Calculated properties

[r²SCAN] As4CaMg5 (P-3m1, No. 164): volume of the conventional unit cell (10 atoms) = 221.9 Å³
[GGA-PBEsol] Ti2MoAu (P4/mmm): volume of the conventional unit cell = 63.39 Å³, number of atoms in the cell = 4
[HSE] CdTe (P4_2/mnm, No. 136): volume of the conventional unit cell = 297.9 Å³, number of atoms in the cell = 8
[MACE-MPA-0 (machine-learned potential)] LaNaO6Zr2 (Cmmm, No. 65): volume of the conventional unit cell (Z = 2) = 278.8 Å³
[MACE-MPA-0 (machine-learned potential)] TiNbO4 (Cmmm): volume of the conventional unit cell (Z = 2) = 138.3 Å³, volume per atom = 11.52 Å³
[r²SCAN] BaCoZnGa2 (P4/mmm): volume of the conventional unit cell = 103.7 Å³, number of formula units Z = 1
[r²SCAN] BeP2Zr2 (P6_3/mmc, No. 194): volume of the conventional unit cell = 155.8 Å³, number of formula units Z = 2
[MS2] C14 Mn2Ti: volume of the conventional unit cell = 153.6 Å³, number of formula units Z = 4